W$_{3}$O$_{8}$ (Cmmm, #65)
functional: DFT (r2SCAN)
volume of the conventional unit cell (22 atoms): 294.4 Å³

Ga4AlP5 (Imm2)
functional: GFN1-xTB (tight binding)
unit cell volume: 445.2 Å³
number of formula units Z: 2
volume per atom: 22.26 Å³

LuInV2O8 (I-4)
functional: PET-OMat-S (machine-learned potential)
unit cell volume (24 atoms): 276.9 Å³
volume per atom: 11.54 Å³

Ag$_{4}$Cd$_{2}$Si$_{2}$Se$_{7}$S (Pm, #6)
functional: hybrid DFT (HSE06)
volume of the unit cell: 408.1 Å³
number of formula units Z: 1
volume per atom: 25.50 Å³

ZrZn2Ga (P4/mmm)
functional: DFT (PBEsol)
volume of the conventional unit cell (Z = 1): 64.24 Å³

LaRhH$_{6}$ (R-3m, #166)
functional: DFT (LDA)
cell volume (hexagonal axes): 206.8 Å³
number of atoms in the cell: 24

Mg$_{7}$BeSe$_{8}$ (P3m1, #156)
functional: PET-OMat-S+D3(BJ) (machine-learned potential)
unit-cell volume: 392.8 Å³
number of formula units Z: 1

Ag2CuSn2 (I4/mmm)
functional: hybrid DFT (HSE06)
cell volume: 203.6 Å³
number of formula units Z: 2

PtNbSe$_{2}$Te$_{2}$ (P3m1, #156)
functional: PBE+D3(BJ)
cell volume: 136.8 Å³
number of formula units Z: 1

Nb$_{3}$Mo$_{2}$VC$_{2}$N$_{4}$ (Cm, #8)
functional: hybrid DFT (HSE06)
conventional cell volume (Z = 2): 244.7 Å³
volume per atom: 10.20 Å³

CaCu$_{3}$Mn$_{3}$RuO$_{12}$ (R-3, #148)
functional: r²SCAN+U
volume of the conventional unit cell (hexagonal axes, Z = 3): 582.0 Å³
volume per atom: 9.700 Å³

Ni5Au2Sn (I4/mmm)
functional: SevenNet-0 (machine-learned potential)
cell volume V: 220.0 Å³
number of formula units Z: 2

PbCr$_{4}$S$_{8}$ (C2/m, #12)
functional: DFT (r2SCAN)
unit cell volume (26 atoms): 561.3 Å³

SnSi$_{3}$ (I-42d, #122)
functional: GFN1-xTB (tight binding)
unit cell volume: 280.6 Å³
number of formula units Z: 4

BaSrHf2O6 (I-42m)
functional: SevenNet-0 (machine-learned potential)
volume of the conventional unit cell: 288.1 Å³
number of formula units Z: 2

IrPt (P4/mmm)
functional: PET-OMAD-S (machine-learned potential)
volume of the unit cell: 29.06 Å³
number of formula units Z: 1
volume per atom: 14.53 Å³